1. monoclinic WInO4 [P2_1/c], -3.6% uniaxial deformation along [100], cell otherwise fixed: DFT-r2SCAN density of electronic states g(E) within roughly 0.4 eV on either side of the Fermi level 0.385 states/eV per atom, strain energy E_s 13.45 meV/atom, uniaxial stress (tension positive) -10.20 GPa
2. tetragonal Ca2Ru3CoB4 [P-4m2]: DFT-PBEsol density of electronic states g(E) within roughly 0.4 eV on either side of the Fermi level 0.485 states/eV per atom
3. tetragonal Zr8Fe3Ge [P422]: r²SCAN+SOC density of electronic states g(E) within roughly 0.4 eV on either side of the Fermi level 1.128 states/eV per atom, maximum site-projected spin moment 2.282 μ_B, maximum absolute local orbital moment 0.051 μ_B
4. tetragonal Ti4IrAu [P4/mmm]: DFT-PBEsol density of electronic states g(E) within roughly 0.4 eV on either side of the Fermi level 0.608 states/eV per atom